Calculated properties

| Formula | Space group | System | Method | Remark | Result |
|---|---|---|---|---|---|
| H5BNCl | Cmc21 | - | r2SCAN+rVV10 | - | conduction-band effective mass along a 0.78 m0; c-axis electron effective mass 0.94 m0; electron effective mass along the b axis 2.6 m0 |
| K₇Pt₄(CN)₁₆·6H₂O | #2 | - | r2SCAN+rVV10 | - | single-crystal elastic constant C45 3.4 GPa; single-crystal elastic constant C46 0.5 GPa; single-crystal elastic constant C56 -0.1 GPa |
| lithium niobite (LiNbO₂) | - | (0001) face | r2SCAN+rVV10 | - | surface energy σ 1.4 J/m^2 |
| SrWON2 | P1 | - | HSE06 + SOC | - | 900 K thermoelectric power (TEP) without doping -236 uV/K |
| Ba5GeBi2 | Pnma | - | r2SCAN+rVV10 shifted to the HSE06 gap | - | refractive index n along [100] at λ = 589 nm 3.79; RI at 589 nm (along b) 3.15; n (E ∥ c, λ = 589 nm) 3.10 |
| Au₄HfMn | #123 | - | r²SCAN | metallic, and in good metals electrons carry most of the heat | Pugh's ratio B/G 3.33; speed of sound (longitudinal) 3.62 km/s; sound velocity v_T (shear mode) 1.67 km/s; Debye sound velocity v_D 1.89 km/s; Debye temperature 215 K; minimum lattice thermal conductivity κ_min 0.57 W/(m K) |
| Li₈O₆Ta | #2 | - | r²SCAN | - | crystallographic density D_x 4.27 g/cm3; energy relative to competing phases 91 meV atom⁻¹; cohesion energy 4.69 eV per atom |
| Y6O5F8 | C222 | - | HSE06 | - | computed band gap 6.7 eV |